First-principles data

formula	symmetry	method	mass-specific heat capacity at 300 K [J g⁻¹ K⁻¹]
chalcopyrite AgAlTe2	-	r2SCAN+rVV10	0.243
In4SbAs3	P-43m	r2SCAN+rVV10	0.238